Calculated properties

Formula  Symmetry  Case  Theory  Remark  Result
Ta₂CuF₁₂  P1̄  -  r2SCAN+U+rVV10  -  net moment 0.1 μB per atom
AlInCu₂S₄  I4̄  Si substituting for Al (Si_{Al}), in the growth that favours it most  r2SCAN with HSE06 band edges  further charges may be stable  formation energy with Fermi level in mid gap 0.39 eV
glassy Si₀.₇₂Ba₀.₁₉Mg₀.₀₉O₀.₅₄N₀.₇₈  -  -  r2SCAN+rVV10  a learned potential made the glass; this method failed its lab check; its conductivities tend to be low  Allen-Feldman thermal conductivity (100 K) 0.332 W/(m K); Allen-Feldman thermal conductivity (150 K) 0.495 W/(m K); Allen-Feldman thermal conductivity (200 K) 0.616 W/(m K); Allen-Feldman thermal conductivity (250 K) 0.705 W/(m K); Allen-Feldman thermal conductivity (400 K) 0.863 W/(m K); Allen-Feldman thermal conductivity (500 K) 0.918 W/(m K)
Cu4Hg2SiGeS8  Pm  +1% uniaxial strain along [100]  HSE06 hybrid DFT  -  volume 20 Å³ per atom
CoNi₂Ge  P4/mmm  -  r2SCAN meta-GGA  -  largest spin moment within a sphere 1.63 μB
SrKPO₄(001)  Pnma  outermost layer Sr, subsurface 2 O  r2SCAN meta-GGA  -  outer atoms move out from slab middle (Sr) -0.30 Å
Ir₄P₄Se₃S  R3  -  GW (G0W0 from PBEsol)  -  calculated band gap 1.9 eV
Ni₂Tl₂KF₇  I4/mmm  -  r2SCAN+U  -  distance to the next valence band of its spin 0.00 eV
In₆SrBa₄  P6̄m2  -  r2SCAN meta-GGA  -  energy of formation -0.6 eV per atom
Cr₄MnCoS₈  F4̄3m  -  r2SCAN meta-GGA  -  field gradient Vzz (Co) 0.00 ×10²¹ V/m²; field gradient Vzz (Mn) 0.00 ×10²¹ V/m²; field gradient Vzz (Cr) -0.79 ×10²¹ V/m²; field gradient's asymmetry (Cr) 0.00; quadrupole coupling size (Cr) 2.86 MHz; highest NQR line (Cr) 1.43 MHz
Rh₄ZrMgSc₂  R3̄m  -  r2SCAN meta-GGA  -  elastic constant (C11) 237 GPa; elastic constant (C12) 109 GPa; elastic constant (C13) 109 GPa; elastic constant (C33) 240 GPa; elastic constant (C44) 65.6 GPa; elastic constant (C14) 2.8 GPa
Zr₃Ge  P4₂/n  As in dilute solid solution  r2SCAN meta-GGA  it replaces Ge  heat of solution at saturation -0.07 eV; change of volume -1.4 Å³ per solute atom